Computed values

## Hg4BeS4Te (space group Imm2)
r²SCAN results
remark: without LO-TO splitting
highest optical phonon frequency at Γ: 465 1/cm

## trigonal RbIrS2 (space group P-3m1)
r²SCAN+D3(BJ) results
remark: without LO-TO splitting
highest optical phonon frequency at Γ: 351 1/cm